Simulation summary

compound, space group, functional, remark, highest-frequency Γ mode without LO–TO splitting [cm⁻¹]
MnCuYGe2, #119, MACE-MPA-0 (machine-learned potential), without LO-TO splitting, 222
NaBTiO4, I-4, HSE06 hybrid DFT, without LO-TO splitting, 1000
ordered Sn0.5Si0.5O2, #30, r2SCAN+D3(BJ)-ATM, without LO-TO splitting, 840
TiTa2Si3C6, #156, GGA-PBEsol, without LO-TO splitting, 770